Computed values

According to r²SCAN+D3(BJ)-ATM, LaZrSbO$_{6}$ [P312, No. 149] has a unit-cell volume of 129.9 Å³ and a number of formula units Z of 1.
According to SevenNet-0 (machine-learned potential), spinel Mn$_{2}$TiO$_{4}$ [Fd-3m, No. 227] (remark: not the ground state) has a unit cell volume of 671.5 Å³, a number of atoms in the cell of 56 and a volume per atom of 11.99 Å³.
According to DFT-PBEsol, InGaS$_{3}$ [P6$_{3}$/mmc, No. 194] has a unit cell volume of 209.4 Å³ and a number of atoms in the cell of 10.
According to DFT-r2SCAN, BaCu4P2 [Cmmm] has a unit cell volume of 242.5 Å³ and a number of atoms in the cell of 14.
At the MACE-MPA-0 (machine-learned potential) level, WCrAlC [P6$_{3}$mc, No. 186] shows a conventional cell volume of 99.26 Å³ and a number of formula units Z of 2.
According to DFT-PBE, Sr$_{2}$TiSnO$_{6}$ [Pmm2, No. 25] has a cell volume V of 131.8 Å³, a number of atoms in the cell of 10 and a volume per atom of 13.18 Å³.
According to PET-OMAD-S (machine-learned potential), Ga$_{5}$AlN$_{2}$Sb$_{4}$ [P3m1, No. 156] has a cell volume V of 269.1 Å³ and a number of formula units Z of 1.
At the DFT-PBE level, TiP [Fm-3m, No. 225] shows a volume of the conventional unit cell (Z = 4) of 124.0 Å³.
According to AM05, L10 PtNi has a volume of the conventional unit cell of 25.43 Å³ and a number of atoms in the cell of 2.
At the DFT-PBEsol level, Sn6Se5Te [P-3m1] shows a unit cell volume of 324.8 Å³, a number of formula units Z of 1 and a volume per atom of 27.06 Å³.
At the DFT-r2SCAN level, L12 Ni3Co [Pm-3m] (remark: doubtful: the cells may be in different spin or electronic states, so their differences needn't come from the stated change) shows a cell volume of 42.45 Å³, a number of atoms in the cell of 4 and a volume per atom of 10.61 Å³.
According to DFT-PBEsol, antifluorite Sr$_{2}$Si has a cell volume V (12 atoms) of 433.4 Å³ and a volume per atom of 36.12 Å³.
At the r²SCAN0 level, Y$_{16}$Al$_{15}$SiO$_{48}$ [P-1, No. 2] shows a cell volume V (Z = 1) of 796.0 Å³.
According to DFT-r2SCAN, ordered Ga$_{0.7}$Al$_{0.3}$ [C2/m, No. 12] has a cell volume (20 atoms) of 341.8 Å³.
At the PET-OMAD-S (machine-learned potential) level, MnP-type NiGe shows a unit-cell volume (Z = 4) of 104.8 Å³ and a volume per atom of 13.10 Å³.
According to r²SCAN+U, CuRhO2 [P63/mmc] has a unit-cell volume of 187.7 Å³ and a number of atoms in the cell of 16.
At the DFT-r2SCAN level, NaLiRu$_{2}$O$_{6}$ [R-3, No. 148] shows a conventional cell volume (hexagonal axes) of 615.0 Å³ and a number of formula units Z of 6.
At the DFT-PBEsol level, CsLaSTe [R3m, No. 160] shows a unit cell volume (hexagonal axes) of 434.4 Å³ and a number of atoms in the cell of 12.
At the TM level, ScNbP2 [R-3m] shows a unit-cell volume (hexagonal axes, Z = 3) of 202.9 Å³.
According to DFT-r2SCAN, Zr$_{4}$NiZn [I422, No. 97] has a unit cell volume (12 atoms) of 229.4 Å³.
At the CHGNet 0.3.0 (machine-learned potential) level, 2H-AgAlO$_{2}$ shows a volume of the unit cell (8 atoms) of 91.26 Å³.
At the PET-OMat (a learned potential that was trained on PBE), at its own relaxed structure and not DFT's level, rock-salt TaC [Fm-3m, No. 225] shows a volume of the conventional unit cell of 89.76 Å³, a number of atoms in the cell of 8 and a volume per atom of 11.22 Å³.
At the DFT-r2SCAN level, Au$_{3}$Sb [Pmm2, No. 25] (remark: doubtful: it relaxed to a cell whose proportions differ from the given one's by over 8%) shows a unit-cell volume (Z = 1) of 80.38 Å³.
At the DFT-r2SCAN level, PtPd$_{6}$Ag [P4/mmm, No. 123] shows a volume of the conventional unit cell of 122.1 Å³, a number of formula units Z of 1 and a volume per atom of 15.27 Å³.
According to DFT-r2SCAN, La$_{4}$Pd$_{3}$Sn [Pmm2, No. 25] has a unit cell volume of 219.5 Å³ and a number of atoms in the cell of 8.
At the PBE0 level, NaClF6 [C2/m] shows a volume of the conventional unit cell (Z = 2) of 252.8 Å³.
According to DFT-r2SCAN, Mg2CdZn2Te5 [C2] has a conventional cell volume of 637.6 Å³, a number of atoms in the cell of 20 and a volume per atom of 31.88 Å³.
According to DFT-PBE, Ta$_{2}$O$_{5}$ [Pmmn, No. 59] has a cell volume (14 atoms) of 198.4 Å³.
At the DFT-HSE06 level, AgCuZnGeTe$_{4}$ [I-4, No. 82] shows a volume of the unit cell of 465.3 Å³ and a number of formula units Z of 2.
At the DFT-PBE level, ZrScN2 [P4/mmm] shows a unit cell volume (Z = 1) of 47.08 Å³.
According to DFT-r2SCAN, SrBi2Se6 [P-31m] has a cell volume of 286.0 Å³ and a number of atoms in the cell of 9.
At the DFT-PBEsol level, Li$_{10}$SiP$_{2}$S$_{12}$ [P4$_{2}$mc, No. 105] shows a unit cell volume (50 atoms) of 930.0 Å³ and a volume per atom of 18.60 Å³.